Simulation summary

PBE+U run on EuCo₉P₄ (space group I4/mcm) finished: net moment per formula unit = 0.29 μB
GGA-PBE run on CrN (space group Pm-3m) finished: total magnetic moment per formula unit = 0.00 μB
r²SCAN run on Co₄Pt₅Cu (space group Cm) (remark: another spin order may be lower) finished: magnetic moment = 9.70 μB/formula unit
r²SCAN run on RbNaCrN₂ (space group P1̄) finished: total magnetic moment per formula unit = 0.00 μB
GGA-PBE run on lithium perrhenate (space group P6₃mc) finished: total magnetic moment = 0.00 μB per formula unit
r²SCAN+rVV10 run on V4S2Te3Se3 (space group Pm) (remark: another spin order may be lower) finished: net moment = 3.95 μB/formula unit
r²SCAN run on Cs4Hg3ZnIn2Al2Te12 (space group C2) finished: net magnetic moment = 0.00 μB/formula unit
r²SCAN run on Nb5GaSb2 (space group I4/mcm) finished: net moment = 0.00 μB/formula unit
r²SCAN run on Co₂Cu (space group I4/mmm) (remark: another spin order may be lower) finished: total spin moment = 3.53 μB per formula unit
HSEsol run on NaMgScTeSe₂ (space group R3m) finished: total spin moment = 0.00 μB per formula unit
r²SCAN+rVV10 run on Tl3NbSe4 (space group I-43m) finished: magnetic moment = 0.00 μB/formula unit
r²SCAN+rVV10 run on CrPSe₃ (space group C2/m) finished: net magnetic moment = 3.2 μB/formula unit
r²SCAN run on HfTiMn₃Si (space group P6₃mc) (remark: the magnetic order is undecided) finished: net moment = 1.24 μB per formula unit
r²SCAN+U run on BiW₂O₇ (space group P2/c) (remark: the magnetic order is undecided) finished: total spin moment per formula unit = 1.0 μB
LDA run on MnCo₂Sn (space group P4/mmm) finished: net moment = 4.99 μB/formula unit
r²SCAN run on Ni₂PdBe₂ (space group P4/mmm) finished: magnetic moment = 0.00 μB/formula unit
GGA-PBEsol run on FeMnSSe (space group R3m) (remark: another spin order may be lower) finished: net moment = 4.98 μB/formula unit
r²SCAN run on Ni₆PdPt₅ (space group Immm) finished: total magnetic moment per formula unit = 7.62 μB
r²SCAN run on FeTeSe (space group Pmn21) finished: total magnetic moment = 0.00 μB per formula unit
r²SCAN run on Ta3Ga (space group P42/n) finished: magnetic moment = 0.00 μB/formula unit
r²SCAN run on CdTi₂Te₄ (space group Fd3̄m) finished: magnetic moment per formula unit = 2.00 μB
r²SCAN run on SmOs₂Si₂ (space group I4/mmm) (remark: 4f moments left out) finished: magnetic moment per formula unit = 0.00 μB
r²SCAN run on SiAsH (space group P3m1) finished: magnetic moment per formula unit = 0.00 μB
r²SCAN+rVV10 run on MgZnBeS₃ (space group P2₁/c) finished: net moment = 0.00 μB per formula unit
r²SCAN run on Sn₁₂Ge₄Si (space group Fd3̄m) finished: magnetic moment = 0.00 μB per formula unit
r²SCAN run on ScHfAu₂N (space group P3m1) finished: net moment per formula unit = 0.00 μB
PBEsol+U run on LiFeHfO₄ (space group I4̄m2) finished: net magnetic moment per formula unit = 0.00 μB
r²SCAN+rVV10 run on thorium dicarbide (space group I4/mmm) finished: net magnetic moment per formula unit = 0.00 μB
r²SCAN0 run on CsNaSiF₆ (space group F4̄3m) finished: magnetic moment = 0.00 μB/formula unit
r²SCAN+rVV10 run on LiAl3As2Se2 (space group P-4m2) finished: magnetic moment = 0.00 μB/formula unit
r²SCAN+rVV10 run on LiIrS2 (space group P3m1) finished: total magnetic moment per formula unit = 0.00 μB
r²SCAN run on Rb₉Mg₃H₁₄F (space group I4/mcm) finished: magnetic moment = 0.00 μB/formula unit